First-principles data

According to DFT-r2SCAN, orthorhombic ScHf5Zn6 (Immm, #71) has a plasma frequency of 2.76 eV, a rms Fermi velocity of 3.12 ×10⁵ m/s, a resistivity times mean free path of 21.9 ×10⁻¹⁶ Ω m², a lowest plasma frequency of 2.46 eV, a highest plasma frequency of 3.00 eV and a resistivity times mean free path along best axis of 19.4 ×10⁻¹⁶ Ω m². At the DFT-r2SCAN level, Mg3TaN3F (Pm-3m) shows a formation energy of -1.62 eV/atom.